Calculations on MgNiBi (P4/nmm) with r2SCAN yield an electrons per atom (filled shells, Ni 3d) of 9.1, a band centre from the Fermi level (filled shells, Ni 3d) of -1.65 eV, an electrons per atom (filled shells, Bi 6s) of 1.8, a band centre from the Fermi level (filled shells, Bi 6s) of -11.51 eV, an electrons per atom (filled shells, Bi 6p) of 4.2 and a band centre from the Fermi level (filled shells, Bi 6p) of -3.36 eV.

Calculations on Mn6NiPdN2 (P4/mmm) with r2SCAN yield an interband ε2 (0.5 eV) of 39, an interband ε2 (0.75 eV) of 27, an interband ε2 (1 eV) of 28, an interband ε2 (1.25 eV) of 24, an interband ε2 (1.5 eV) of 21 and an interband ε2 (2 eV) of 17.

With r2SCAN+U+rVV10, we obtain for triclinic Cl7 Mo2 O2 Tl1 (P-1, no. 2) an elastic constant (C45) of 1.7 GPa, an elastic constant (C46) of -1.2 GPa and an elastic constant (C56) of -3.9 GPa.

With r2SCAN, we obtain for tetragonal Mg2 Si1 Sr1 (P4/nmm, no. 129) a computed band gap of 0.00 eV.

Calculations on hole carriers in Na2MgSi5O12 clinopyroxene with HSE06 + spin-orbit coupling (remark: The holes are so heavy that they may hop rather than move in bands, which the calculation assumes) yield a Seebeck coefficient at 900 K (doping 1e+18 per cm³) of 858 μV/K, a Seebeck coefficient at 900 K (doping 1e+19 per cm³) of 659 μV/K, a Seebeck coefficient at 900 K (doping 1e+20 per cm³) of 461 μV/K and a Seebeck coefficient at 900 K (doping 1e+21 per cm³) of 263 μV/K.

With r2SCAN+rVV10, we obtain for tetragonal Bi1 In2 La1 (P4/mmm, no. 123) a net magnetic moment of 0.00 μB/atom.

Calculations on orthorhombic As5 Ca1 La4 (Immm, no. 71) with r2SCAN+rVV10 yield a shear modulus of 30.7 GPa, a Young's modulus of 79.6 GPa, a Poisson ratio of 0.30, a density of 5.55 g/cm³, a hydrostatic bulk modulus of 65.4 GPa and a universal anisotropy index of 1.2.

With r2SCAN+rVV10, we obtain for glassy (HfO2)0.775(Al2O3)0.156(ZrO2)0.069 (remark: a learned potential made the glass; this method failed its lab check; its conductivities tend to be low) a Allen-Feldman thermal conductivity at 300 K of 0.879 W/(m K) and a thermal diffusivity at 300 K of 0.341 mm²/s.

Calculations on F_O in rhombohedral Li7 O6 Ta1 (R3, no. 146) (9b (0.05, 0.68, 0.09)) with r2SCAN with HSE06 band edges yield a unpaired electrons (charge +1) of 0.00 and a unpaired electrons (charge 0) of 1.

With r2SCAN+U, we obtain for monoclinic Ni1 O6 Rh1 Sr2 (P21/c, no. 14) an elastic constant (C46) of -3.1 GPa.

With HSE06, we obtain for monoclinic C6H6N2O2 (P21/c, no. 14) a computed band gap of 2.52 eV.

Calculations on rhombohedral Ge2 S2 Sc2 Te3 (R3m, no. 160) with rVV10 yield a lowest optical phonon at the zone centre (negative if imaginary) of 36.71 cm⁻¹.

Calculations on cubic Ba4 O3 (P-43m, no. 215) (+1.2% biaxial strain parallel to (111)) with r2SCAN yield a lowest optical phonon at the zone centre (negative if imaginary) of 75.14 cm⁻¹.

Calculations on In4NPAs2 (P3m1) (+1.5% biaxial strain in the (10-10) plane) with SevenNet-0 (machine-learned potential) yield an energy relative to the unstrained cell of 2.536 meV/atom and a mean in-plane stress, positive in tension of 1.093 GPa.

With r2SCAN+rVV10, we obtain for monoclinic Ge1 O2 Rb2 Se1 (C2/m, no. 12) a distance to the next valence band of 0.01 eV.

Calculations on monoclinic Ca3 Rh4 Sn2 (C2/m, no. 12) with r2SCAN yield a shear modulus of 28.3 GPa, a Young's modulus of 75.6 GPa, a Poisson ratio of 0.34, a density of 6.48 g/cm³, a hydrostatic bulk modulus of 70.9 GPa and a universal anisotropy index of 0.70.